Simulation summary

At the MACE-MPA-0 (machine-learned potential) level, HfMo2C2 (R-3m) shows a softest optical mode frequency at q = 0 (negative if unstable) of 95.20 cm⁻¹.
At the r²SCAN level, RbK2ScCl6 (R-3) ([11-20] axis strained uniaxially by +0.5%) shows a softest optical mode frequency at q = 0 (negative if unstable) of 58.88 cm⁻¹, a mean electronic dielectric constant ε∞ of 2.443 and a zero-frequency electronic refractive index (directional average) of 1.563.
At the GGA-PBEsol level, KTaN2 (I-42d) shows a softest optical mode frequency at q = 0 (negative if unstable) of 79.38 cm⁻¹, a mean electronic dielectric constant ε∞ of 5.634, a Tr(κL)/3 at 300 K of 2.347 W/m-K, an in-plane (⊥ c) lattice thermal conductivity at 300 K of 2.553 W/m-K, a lattice thermal conductivity in the c direction at 300 K of 1.935 W/m-K and an average lattice thermal conductivity of the isotopically pure crystal at 300 K of 2.351 W/m-K.
According to MACE-MPA-0 (machine-learned potential), LuBiO4 (P2/c) has a softest optical mode frequency at q = 0 (negative if unstable) of 65.72 cm⁻¹.
According to optPBE-vdW, KBaAs (P6_3/mmc) has a softest optical mode frequency at q = 0 (negative if unstable) of 56.45 cm⁻¹.
According to r²SCAN, IGZO (R3m) (under 5 GPa) has a softest optical mode frequency at q = 0 (negative if unstable) of 88.90 cm⁻¹, a Tr(κL)/3 at 300 K of 25.42 W/m-K, an in-plane (⊥ c) lattice thermal conductivity at 300 K of 29.13 W/m-K, a lattice thermal conductivity in the c direction at 300 K of 17.99 W/m-K and an average lattice thermal conductivity of the isotopically pure crystal at 300 K of 26.09 W/m-K.
At the r²SCAN level, Na4BaBi2 (R-3m) shows a softest optical mode frequency at q = 0 (negative if unstable) of 43.91 cm⁻¹.
According to GGA-PBEsol, Cu6AlGa (P-6m2) has a softest optical mode frequency at q = 0 (negative if unstable) of 115.1 cm⁻¹, a ρab (phonon-limited, 300 K) of 5.364 micro-ohm cm, a phonon resistivity ρph parallel to c at T = 300 K of 3.730 micro-ohm cm, a dimensionless electron–phonon coupling λel-ph of 0.271 and an electron mean free path at 300 K of 18.06 nm.
At the r²SCAN level, 2H-silicon carbide shows a softest optical mode frequency at q = 0 (negative if unstable) of 271.4 cm⁻¹, a Tr(κL)/3 at 300 K of 468.1 W/m-K, an in-plane (⊥ c) lattice thermal conductivity at 300 K of 486.5 W/m-K, a lattice thermal conductivity in the c direction at 300 K of 431.3 W/m-K and an average lattice thermal conductivity of the isotopically pure crystal at 300 K of 529.5 W/m-K. Experiment gives SiC (4H, P63mc) a thermal conductivity of 490 W/(m K) (300 K). Experiment gives SiC (6H, P63mc) a thermal conductivity of 4.9 W/(cm K), or 490 W/(m K) (single crystal, in the basal plane, 300 K, n-type, N impurity 1e17 per cm3, longitudinal heat flow) and a thermal conductivity of 273 W/(m K) (single crystal, along c, 300 K, semi-insulating).
At the HSE level, MgVO3 (Cmcm) shows a softest optical mode frequency at q = 0 (negative if unstable) of 101.0 cm⁻¹.
At the r²SCAN level, ReIn (P6/mmm) shows a softest optical mode frequency at q = 0 (negative if unstable) of 48.66 cm⁻¹.
At the rVV10 level, BiTeF (P3m1) ([11-20] axis strained uniaxially by +1.6%) shows a softest optical mode frequency at q = 0 (negative if unstable) of 71.91 cm⁻¹.